DFT results

Within r2SCAN+rVV10, Ca2CrSiO7·3H2O (R3) is found to have a unit cell volume (hexagonal axes) of 621.0 Å³ and a number of atoms in the cell of 60.